PtNi₄ in I4/m, under biaxial strain of +0.8% in the (001) plane
functional: PBEsol+DMFT
largest lasting moment of a d shell in the paramagnet: 0.319 μB
largest instantaneous moment of a d shell: 1.050 μB
mass enhancement of the quasiparticles: 2.030

NaCu₄Sb₂ in R3̄m
functional: DFT (r2SCAN)
colour CIELAB (L*): 72
colour CIELAB (a*): -1
colour CIELAB (b*): 0.00
colour CIELAB (C*): 1

NiZnSi in Pnma
functional: DFT (r2SCAN)
states at the Fermi level per eV per atom of its element (Ni 3d): 0.35
states at the Fermi level per eV per atom of its element (Zn 3d): 0.015
states at the Fermi level per eV per atom of its element (Si 3p): 0.26

Ca₄ZnO₅ in R3̄m
functional: DFT (r2SCAN)
density: 3.96 g/cm³
cohesive energy: 5.24 eV/atom

Sn3O4 in P21/c, holes
functional: HSE06 + spin-orbit coupling
Seebeck coefficient at 900 K (doping 1e+18 per cm³): 764 μV/K
Seebeck coefficient at 900 K (doping 1e+19 per cm³): 566 μV/K
Seebeck coefficient at 900 K (doping 1e+20 per cm³): 368 μV/K
Seebeck coefficient at 900 K (doping 1e+21 per cm³): 170 μV/K

Y₃Sc₂Ag₃ in Immm
functional: DFT (r2SCAN)
states at the Fermi level: 0.92 per eV per atom

GeP₂Se₆ in R3, temp. 300 K
functional: r2SCAN+rVV10
median free path (heat carriers): 48 nm
median speed (heat carriers): 2.0 km/s
median lifetime (heat carriers): 19 ps

Ba₃Sc₂HfO₉ in P3̄m1
functional: DFT (r2SCAN)
lattice constant a: 5.909 Å
lattice constant c: 7.252 Å
density: 6.242 g/cm³
mean distance to the nearest neighbour: 2.250 Å
shortest distance from Sc to its first shell of neighbours: 2.096 Å
longest distance from Sc to its first shell of neighbours: 2.110 Å

SrCa3S4 in Cmmm
functional: hybrid DFT (HSE06)
lattice constant a: 8.191 Å
lattice constant b: 11.58 Å
lattice constant c: 4.094 Å
density: 2.874 g/cm³
mean distance to the nearest neighbour: 2.870 Å

CdCN2 in R-3m, Ni substituting for Cd, 1 in 8
functional: DFT (r2SCAN)
net spin moment of the cell: 1.996 μB
largest spin moment on one atom: 1.596 μB

amorphous Zn57Ga43 oxide
functional: r2SCAN with HSE06's shift
remark: a learned potential made the glass
refractive index at 633 nm: 1.952

In₂USnCl₈ in P1̄
functional: r2SCAN+rVV10
electrons per atom (filled shells, Sn 5s): 1.9
band centre from the valence band top (filled shells, Sn 5s): -5.03 eV
electrons per atom (filled shells, Sn 5p): 1.3
electrons per atom (filled shells, Cl 3p): 5.3
band centre from the valence band top (filled shells, Cl 3p): -3.23 eV